DFT results

compound; symmetry; method; result
intermetallic ZrTaCu; P4/nmm; DFT-r2SCAN; volume of the conventional unit cell (Z = 2) 105.0 Å³
intermetallic CaMn2Bi2; P-3m1; r2SCAN+rVV10; "unit cell volume 138.3 Å³; number of atoms in the cell 5"